Formula, Symmetry, Method, Absorption cross section per unit volume of a small sphere in water from 400 to 700 nm [μm²/μm³], Absorption cross section per unit volume of a small sphere in water from 700 to 1350 nm [μm²/μm³]
cobalt platinum telluride CoPtTe4, C2/m, r2SCAN+rVV10, 15, 4.4